Computed values

With DFT (r2SCAN), we obtain for Co2Pd5Pt5 (C2/m) a formation energy of -0.07 eV/atom.
With r2SCAN+rVV10, we obtain for C14H13N3O8 (P-1) a mean Bader basin volume (C) of 8.9 Å³, a mean Bader basin volume (H) of 3.7 Å³, a mean Bader basin volume (O) of 15.9 Å³ and a mean Bader basin volume (N) of 10.5 Å³.